PBEsol gives Al8Sb7N [F-43m] a unit cell volume (Z = 4) of 1656 Å³ and a volume per atom of 25.88 Å³.
WC gives Mo [Im-3m] a unit cell volume (2 atoms) of 31.03 Å³.